First-principles data

Formula  Symmetry  System  Theory  Ru Mössbauer isomer shift with respect to ruthenium metal [mm/s]  Signed quadrupole coupling constant (QCC) of Ru [mm/s]  Principal EFG component Vzz at the Ru site [×10²¹ V/m²]  EFG asymmetry (Ru)
Fe3RuY2  P63/mmc, hexagonal  Mössbauer hyperfine parameters of 99Ru  r²SCAN  0.04  -0.47  -6.03  0.00
Sc4Co2RuSn  R-3m  99Ru Mössbauer spectrum  r²SCAN  0.12  0.42  5.44  0.00
MnRuRhSn  F-43m  99Ru Mössbauer spectrum  r²SCAN  -0.63  0.06  0.78  0.00
OsP2RuSr  I-4m2, tetragonal  Mössbauer hyperfine parameters of 99Ru  r²SCAN  -0.45  0.43  5.55  0.00
GaMnRuTa  F-43m, cubic  Mössbauer hyperfine parameters of 99Ru  r²SCAN  -0.18  0.12  1.49  0.00
CoP4Ru  P2/m, monoclinic  Mössbauer hyperfine parameters of 99Ru  r²SCAN  -0.22  1.33  17.2  0.91
La8PdRh2Ru  P2/m, monoclinic  Mössbauer hyperfine parameters of 99Ru  r²SCAN  0.44  -0.39  -5.03  0.42
La4RuS2Se  P2/m, monoclinic  Mössbauer hyperfine parameters of 99Ru  r2SCAN+rVV10  0.53  1.04  13.4  0.11
YRuSn3  I4mm  99Ru Mössbauer spectrum  r²SCAN  -0.49  -0.07  -0.89  0.00
O7Ru2Tm2  Fd-3m, cubic  Mössbauer hyperfine parameters of 99Ru  r²SCAN  -0.23  -1.14  -14.8  0.05
BiSc2RuO8  Cmmm  99Ru Mössbauer spectrum  r²SCAN  0.13  -1.34  -17.3  0.23
ScNi2RuB  P4/mmm  99Ru Mössbauer spectrum  r²SCAN  -0.23  -0.73  -9.38  0.00